{"formula": "Ba4PbO5", "sg": "I4", "case": "biaxially strained by +1% in the (001) plane", "xc": "DFT (PBEsol)", "volume [Å³ per atom]": 20}